Simulation summary

With HISS, we obtain for V₅Cr in No. 123 a volume of the unit cell of 75.28 Å³ and a number of formula units Z of 1.